DFT results

Within HSE06, AgNi2RuO6 (R3) is found to have a calculated band gap of 1.19 eV.

A nanosheet of AlOCl (Pca21) (2-layer-thick film) was studied in HSE12s, where its calculated band gap equals 5.92 eV.